DFT results

compound & space group & system & functional & remark & result \\
\hline
Cu$_2$HgSiSe$_2$S$_2$ & C2, No. 5 & n-type conduction & r²SCAN + spin-orbit coupling & The undoped crystal's own electrons and holes change the coefficient by 10 μV/K or more up to 10¹⁸ per cm³ at 600 K and up to 10¹⁹ at 900 K, and the second set's often at heavier doping and lower temperature too. Those values hang on the gap, and on giving electrons and holes the same relaxation time. r2SCAN usually makes a gap too narrow. HSE06 gives these bands a gap of 1.19 eV & Seebeck coefficient at 600 K (doping 1e+18 per cm³) -308 μV/K; Seebeck coefficient at 600 K (doping 1e+19 per cm³) -164 μV/K; Seebeck coefficient at 600 K (doping 1e+20 per cm³) -96 μV/K \\
Ge$_3$TeSe$_2$ & P2$_1$/m, No. 11 & n-type conduction & HSE06 + spin-orbit coupling & - & Seebeck coefficient at 600 K (doping 1e+18 per cm³) -369 μV/K; Seebeck coefficient at 600 K (doping 1e+19 per cm³) -298 μV/K; Seebeck coefficient at 600 K (doping 1e+20 per cm³) -138 μV/K; Seebeck coefficient at 600 K (doping 1e+21 per cm³) -83 μV/K \\
SrCu$_2$GeS$_4$ & P3$_2$21, No. 154 & n-type conduction & r²SCAN + spin-orbit coupling & - & Seebeck coefficient at 600 K (doping 1e+18 per cm³) -604 μV/K; Seebeck coefficient at 600 K (doping 1e+19 per cm³) -407 μV/K; Seebeck coefficient at 600 K (doping 1e+20 per cm³) -216 μV/K; Seebeck coefficient at 600 K (doping 1e+21 per cm³) -67 μV/K \\
Bi$_2$SeS$_2$ & Immm, No. 71 & n-type conduction & r²SCAN + spin-orbit coupling & The undoped crystal's own electrons and holes change the coefficient by 10 μV/K or more up to 10¹⁹ per cm³ at 600 K and up to 10¹⁹ at 900 K, and the second set's often at heavier doping and lower temperature too. Those values hang on the gap, and on giving electrons and holes the same relaxation time. r2SCAN usually makes a gap too narrow. HSE06 gives these bands a gap of 0.41 eV & Seebeck coefficient at 600 K (doping 1e+18 per cm³) -142 μV/K; Seebeck coefficient at 600 K (doping 1e+19 per cm³) -304 μV/K; Seebeck coefficient at 600 K (doping 1e+20 per cm³) -157 μV/K; Seebeck coefficient at 600 K (doping 1e+21 per cm³) -56 μV/K \\
sillenite Bi$_{12}$SiO$_{20}$ & - & n-type conduction & r²SCAN + spin-orbit coupling & - & Seebeck coefficient at 600 K (doping 1e+18 per cm³) -632 μV/K; Seebeck coefficient at 600 K (doping 1e+19 per cm³) -434 μV/K; Seebeck coefficient at 600 K (doping 1e+20 per cm³) -241 μV/K; Seebeck coefficient at 600 K (doping 1e+21 per cm³) -79 μV/K \\
Na2PtC2 & P-3m1 & electrons & r²SCAN + spin-orbit coupling & The undoped crystal's own electrons and holes change the coefficient by 10 μV/K or more up to 10¹⁸ per cm³ at 300 K, up to 10¹⁹ at 600 K and up to 10²⁰ at 900 K, and the second set's often at heavier doping and lower temperature too. Those values hang on the gap, and on giving electrons and holes the same relaxation time. r2SCAN usually makes a gap too narrow. HSE06 gives these bands a gap of 0.62 eV & Seebeck coefficient at 600 K (doping 1e+18 per cm³) -74 μV/K; Seebeck coefficient at 600 K (doping 1e+19 per cm³) -122 μV/K; Seebeck coefficient at 600 K (doping 1e+20 per cm³) -115 μV/K \\
ThCN & C2/m, No. 12 & n-type conduction & HSE06 + spin-orbit coupling & - & Seebeck coefficient at 600 K (doping 1e+18 per cm³) -715 μV/K; Seebeck coefficient at 600 K (doping 1e+19 per cm³) -516 μV/K; Seebeck coefficient at 600 K (doping 1e+20 per cm³) -318 μV/K; Seebeck coefficient at 600 K (doping 1e+21 per cm³) -121 μV/K \\
ScAlO$_3$ & P2$_1$/m, No. 11 & free holes & r²SCAN + spin-orbit coupling & - & Seebeck coefficient at 600 K (doping 1e+18 per cm³) 836 μV/K; Seebeck coefficient at 600 K (doping 1e+19 per cm³) 638 μV/K; Seebeck coefficient at 600 K (doping 1e+20 per cm³) 440 μV/K; Seebeck coefficient at 600 K (doping 1e+21 per cm³) 244 μV/K \\
Ca$_2$ZnO$_3$ & Immm, No. 71 & free holes & r²SCAN + spin-orbit coupling & - & Seebeck coefficient at 600 K (doping 1e+18 per cm³) 844 μV/K; Seebeck coefficient at 600 K (doping 1e+19 per cm³) 646 μV/K; Seebeck coefficient at 600 K (doping 1e+20 per cm³) 447 μV/K; Seebeck coefficient at 600 K (doping 1e+21 per cm³) 250 μV/K \\
As5Te7I & Cm & holes & r²SCAN + spin-orbit coupling & The undoped crystal's own electrons and holes change the coefficient by 10 μV/K or more up to 10¹⁹ per cm³ at 600 K and up to 10²⁰ at 900 K, and the second set's often at heavier doping and lower temperature too. Those values, of which some even have their sign reversed, hang on the gap, and on giving electrons and holes the same relaxation time. r2SCAN usually makes a gap too narrow. HSE06 gives these bands a gap of 0.57 eV & Seebeck coefficient at 600 K (doping 1e+18 per cm³) -157 μV/K; Seebeck coefficient at 600 K (doping 1e+19 per cm³) 250 μV/K; Seebeck coefficient at 600 K (doping 1e+20 per cm³) 237 μV/K; Seebeck coefficient at 600 K (doping 1e+21 per cm³) 65 μV/K \\
InAl3As4 & P-43m & electrons & HSE06 + spin-orbit coupling & - & Seebeck coefficient at 600 K (doping 1e+18 per cm³) -582 μV/K; Seebeck coefficient at 600 K (doping 1e+19 per cm³) -386 μV/K; Seebeck coefficient at 600 K (doping 1e+20 per cm³) -201 μV/K; Seebeck coefficient at 600 K (doping 1e+21 per cm³) -78 μV/K \\
RbBS$_2$ & R-3c, No. 167 & n-type conduction & r²SCAN + spin-orbit coupling & - & Seebeck coefficient at 600 K (doping 1e+18 per cm³) -749 μV/K; Seebeck coefficient at 600 K (doping 1e+19 per cm³) -551 μV/K; Seebeck coefficient at 600 K (doping 1e+20 per cm³) -352 μV/K; Seebeck coefficient at 600 K (doping 1e+21 per cm³) -150 μV/K \\
Hf2ZrSe6 & C2/m & holes & HSE06 + spin-orbit coupling & - & Seebeck coefficient at 600 K (doping 1e+18 per cm³) 515 μV/K; Seebeck coefficient at 600 K (doping 1e+19 per cm³) 324 μV/K; Seebeck coefficient at 600 K (doping 1e+20 per cm³) 161 μV/K; Seebeck coefficient at 600 K (doping 1e+21 per cm³) 56 μV/K \\
Ba$_2$Ag$_2$HfSe$_5$ & C2/m, No. 12 & n-type conduction & r²SCAN + spin-orbit coupling & The undoped crystal's own electrons and holes change the coefficient by 10 μV/K or more up to 10¹⁸ per cm³ at 600 K and up to 10¹⁹ at 900 K, and the second set's often at heavier doping and lower temperature too. Those values hang on the gap, and on giving electrons and holes the same relaxation time. r2SCAN usually makes a gap too narrow. HSE06 gives these bands a gap of 0.85 eV & Seebeck coefficient at 600 K (doping 1e+18 per cm³) -349 μV/K; Seebeck coefficient at 600 K (doping 1e+19 per cm³) -348 μV/K; Seebeck coefficient at 600 K (doping 1e+20 per cm³) -167 μV/K; Seebeck coefficient at 600 K (doping 1e+21 per cm³) -32 μV/K \\
Sr$_3$Ta$_2$O$_8$ & C2/c, No. 15 & free holes & HSE06 + spin-orbit coupling & The holes are so heavy that they may hop rather than move in bands, which the calculation assumes & Seebeck coefficient at 600 K (doping 1e+18 per cm³) 792 μV/K; Seebeck coefficient at 600 K (doping 1e+19 per cm³) 594 μV/K; Seebeck coefficient at 600 K (doping 1e+20 per cm³) 395 μV/K; Seebeck coefficient at 600 K (doping 1e+21 per cm³) 194 μV/K \\
titanite-type CaGe2O5 & C2/c & holes & r²SCAN + spin-orbit coupling & - & Seebeck coefficient at 600 K (doping 1e+18 per cm³) 783 μV/K; Seebeck coefficient at 600 K (doping 1e+19 per cm³) 585 μV/K; Seebeck coefficient at 600 K (doping 1e+20 per cm³) 386 μV/K; Seebeck coefficient at 600 K (doping 1e+21 per cm³) 191 μV/K \\
GaSe$_2$ & P1, No. 1 & n-type conduction & r²SCAN + spin-orbit coupling & The undoped crystal's own electrons and holes change the coefficient by 10 μV/K or more up to 10¹⁸ per cm³ at 900 K, and the second set's often at heavier doping and lower temperature too. Those values hang on the gap, and on giving electrons and holes the same relaxation time. r2SCAN usually makes a gap too narrow. HSE06 gives these bands a gap of 1.57 eV & Seebeck coefficient at 600 K (doping 1e+18 per cm³) -611 μV/K; Seebeck coefficient at 600 K (doping 1e+19 per cm³) -414 μV/K; Seebeck coefficient at 600 K (doping 1e+20 per cm³) -227 μV/K; Seebeck coefficient at 600 K (doping 1e+21 per cm³) -91 μV/K \\
Zr$_2$NiP$_2$ & P6$_3$/mmc, No. 194 & free holes & r²SCAN + spin-orbit coupling & The undoped crystal's own electrons and holes change the coefficient by 10 μV/K or more up to 10²¹ per cm³ at 300 K, up to 10²¹ at 600 K and up to 10²¹ at 900 K, and the second set's often at heavier doping and lower temperature too. Those values, of which some even have their sign reversed, hang on the overlap, and on giving electrons and holes the same relaxation time. r2SCAN can close a real gap. HSE06 gives these bands no gap & Seebeck coefficient at 600 K (doping 1e+18 per cm³) -23 μV/K; Seebeck coefficient at 600 K (doping 1e+19 per cm³) -22 μV/K; Seebeck coefficient at 600 K (doping 1e+20 per cm³) -21 μV/K; Seebeck coefficient at 600 K (doping 1e+21 per cm³) -2 μV/K \\
PdIn6Ga2O8 & Fm-3m & holes & r²SCAN + spin-orbit coupling & The undoped crystal's own electrons and holes change the coefficient by 10 μV/K or more up to 10¹⁸ per cm³ at 900 K, and the second set's often at heavier doping and lower temperature too. Those values hang on the gap, and on giving electrons and holes the same relaxation time. r2SCAN usually makes a gap too narrow. HSE06 gives these bands a gap of 1.86 eV; The holes are so heavy that they may hop rather than move in bands, which the calculation assumes & Seebeck coefficient at 600 K (doping 1e+18 per cm³) 887 μV/K; Seebeck coefficient at 600 K (doping 1e+19 per cm³) 689 μV/K; Seebeck coefficient at 600 K (doping 1e+20 per cm³) 490 μV/K; Seebeck coefficient at 600 K (doping 1e+21 per cm³) 289 μV/K \\
Cu$_3$TaTeSe$_2$S & Cm, No. 8 & n-type conduction & r²SCAN + spin-orbit coupling & - & Seebeck coefficient at 600 K (doping 1e+18 per cm³) -705 μV/K; Seebeck coefficient at 600 K (doping 1e+19 per cm³) -507 μV/K; Seebeck coefficient at 600 K (doping 1e+20 per cm³) -310 μV/K; Seebeck coefficient at 600 K (doping 1e+21 per cm³) -120 μV/K \\
MoTeO$_6$ & R-3, No. 148 & free holes & r²SCAN + spin-orbit coupling & - & Seebeck coefficient at 600 K (doping 1e+18 per cm³) 816 μV/K; Seebeck coefficient at 600 K (doping 1e+19 per cm³) 617 μV/K; Seebeck coefficient at 600 K (doping 1e+20 per cm³) 419 μV/K; Seebeck coefficient at 600 K (doping 1e+21 per cm³) 223 μV/K \\
cryolite-type Na$_3$GaF$_6$ & - & n-type conduction & HSE06 + spin-orbit coupling & - & Seebeck coefficient at 600 K (doping 1e+18 per cm³) -510 μV/K; Seebeck coefficient at 600 K (doping 1e+19 per cm³) -313 μV/K; Seebeck coefficient at 600 K (doping 1e+20 per cm³) -135 μV/K \\
NaSH & P2$_1$/m, No. 11 & free holes & HSE06 + spin-orbit coupling & - & Seebeck coefficient at 600 K (doping 1e+18 per cm³) 773 μV/K; Seebeck coefficient at 600 K (doping 1e+19 per cm³) 575 μV/K; Seebeck coefficient at 600 K (doping 1e+20 per cm³) 378 μV/K; Seebeck coefficient at 600 K (doping 1e+21 per cm³) 190 μV/K \\
Cs$_2$H$_6$TeO$_6$Cl$_2$ & P2$_1$/c, No. 14 & free holes & r²SCAN + spin-orbit coupling & The holes are so heavy that they may hop rather than move in bands, which the calculation assumes & Seebeck coefficient at 600 K (doping 1e+18 per cm³) 812 μV/K; Seebeck coefficient at 600 K (doping 1e+19 per cm³) 614 μV/K; Seebeck coefficient at 600 K (doping 1e+20 per cm³) 415 μV/K; Seebeck coefficient at 600 K (doping 1e+21 per cm³) 215 μV/K \\